Calculated properties

According to PBEsol, harmonic, Fe4NiAl8 (space group I4/mmm, #139) has a ratio of upper to lower edge frequency of the lowest phonon band gap (PBEsol, 1 if no gap) of 1, a ZPE (PBEsol) of 52.3 meV atom⁻¹ and a PBEsol vibrational entropy S_vib at 298 K of 273 J/(mol K).

At the PBEsol, harmonic level, K2NiF4-type Rb2MgF4 (space group I4/mmm, #139) shows a ratio of upper to lower edge frequency of the lowest phonon band gap (PBEsol, 1 if no gap) of 1.06, a ZPE (PBEsol) of 39.3 meV atom⁻¹ and a PBEsol vibrational entropy S_vib at 298 K of 210.0 J/(mol K).

At the PBEsol, harmonic level, NaInGeTe4 (space group I-4, #82) (element: In) shows a ratio of upper to lower edge frequency of the lowest phonon band gap (PBEsol, 1 if no gap) of 1.07, a ZPE (PBEsol) of 20.4 meV atom⁻¹, a PBEsol vibrational entropy S_vib at 298 K of 330.4 J/(mol K), a PBEsol harmonic phonon heat capacity C_V at 298 K of 169.4 J/(mol K) and an average In vibrational frequency (PBEsol) of 106 cm^-1.

According to PBEsol, harmonic, divanadium hydride (V2H) (space group P42/nnm, #134) (element: H) has a ratio of upper to lower edge frequency of the lowest phonon band gap (PBEsol, 1 if no gap) of 3.09, a ZPE (PBEsol) of 121.3 meV atom⁻¹, a PBEsol vibrational entropy S_vib at 298 K of 53.4 J/(mol K), a PBEsol harmonic phonon heat capacity C_V at 298 K of 46.8 J/(mol K) and an average H vibrational frequency (PBEsol) of 1503 cm^-1.

According to PBEsol, harmonic, HoLuS3 (space group R3, #146) has a ratio of upper to lower edge frequency of the lowest phonon band gap (PBEsol, 1 if no gap) of 1.06, a ZPE (PBEsol) of 33.8 meV atom⁻¹ and a PBEsol vibrational entropy S_vib at 298 K of 165.0 J/(mol K).

According to PBEsol, harmonic, ThAu2Be2 (space group I4/mmm, #139) (element: Au) has a ratio of upper to lower edge frequency of the lowest phonon band gap (PBEsol, 1 if no gap) of 2.57, a ZPE (PBEsol) of 36.1 meV atom⁻¹, a PBEsol vibrational entropy S_vib at 298 K of 181.5 J/(mol K), an average Au vibrational frequency (PBEsol) of 76 cm^-1, a gold mean force constant ⟨F⟩ calculated with PBEsol of 84 N/m and a DFT-PBEsol per-axis ⟨u²⟩^(1/2) of Au at T = 0 K of 0.0359 Å.

According to PBEsol, harmonic, CuNi3O4 (space group Cmmm, #65) has a ratio of upper to lower edge frequency of the lowest phonon band gap (PBEsol, 1 if no gap) of 1, a ZPE (PBEsol) of 50.0 meV atom⁻¹, a PBEsol vibrational entropy S_vib at 298 K of 182.4 J/(mol K) and a PBEsol harmonic phonon heat capacity C_V at 298 K of 171.2 J/(mol K).